Simulation summary

Formula	Symmetry	System	Functional	Surface energy [J/m²]
orthorhombic Zr3TaSi2	Fmm2, #42	(110) face	DFT-r2SCAN	2.32